Calculated properties

HgWO4 (I41/a) by DFT-HSE06 → unit cell volume 318.0 Å³, number of formula units Z 4
Cu2AgAl3 (P4/mmm) by DFT-r2SCAN → unit cell volume (Z = 1) 85.29 Å³
Nd3Zn11 (Immm, #71) by DFT-r2SCAN → unit cell volume 516.0 Å³, number of formula units Z 2, volume per atom 18.43 Å³
Hf5ZrSn2Ge (Amm2, #38) by DFT-PBEsol → unit cell volume (18 atoms) 374.7 Å³